Calculated properties

## β-Si3N4 in P6_3/m, No. 176, Mg_Si–Al_Si
HSE06 hybrid DFT results
remark: the host may rearrange around Al_Si–Mg_Si(+1)
(+/0) defect level above the top of the valence band: 0.02 eV
(+/0) defect level below the bottom of the conduction band: 5.76 eV

## Na3Ag3W2O6F6 in R-3, N on O's site
HSE06 hybrid DFT results
(+/0) defect level above the top of the valence band: 0.37 eV
(+/0) defect level below the bottom of the conduction band: 3.65 eV
(0/-) defect level above the top of the valence band: 1.23 eV
(0/-) defect level below the bottom of the conduction band: 2.79 eV

## Pb4Zr3TiO12 in P1, No. 1, Tl_Pb center, Wyckoff site 1a, x = 0.24, y = 0.5, z = 0.74
HSE06 hybrid DFT results
(+/-) defect level above the top of the valence band: 0.83 eV
(+/-) defect level below the bottom of the conduction band: 3.14 eV

## monoclinic HfO2, Ti_Hf–Ca_Hf
r2SCAN meta-GGA results
remark: the host may rearrange around Ca_Hf–Ti_Hf(0)
(0/2-) defect level above the top of the valence band: 0.46 eV

## KCuS in Pnma, No. 62, Zn_Cu center
HSE06 hybrid DFT results
(+/0) defect level above the top of the valence band: 2.09 eV
(+/0) defect level below the bottom of the conduction band: 0.85 eV
(0/-) defect level above the top of the valence band: 2.58 eV
(0/-) defect level below the bottom of the conduction band: 0.36 eV

## cubic CdS in F-43m, No. 216, W_i center
HSE06 hybrid DFT results
remark: further charges may be stable
(4+/3+) defect level above the top of the valence band: 0.92 eV
(4+/3+) defect level below the bottom of the conduction band: 1.19 eV
(2+/+) defect level above the top of the valence band: 1.70 eV
(2+/+) defect level below the bottom of the conduction band: 0.40 eV

## Mg2CdSe3 in Cc, No. 9, Se_Cd center
r²SCAN+rVV10 with HSE06 band edges results
(-/2-) defect level above the top of the valence band: 2.21 eV
(-/2-) defect level below the bottom of the conduction band: 0.68 eV

## CuAu-ordered CuInS2 in P-4m2, No. 115, V_Cu center
HSE06 hybrid DFT results
(0/-) defect level above the top of the valence band: 0.06 eV
(0/-) defect level below the bottom of the conduction band: 1.13 eV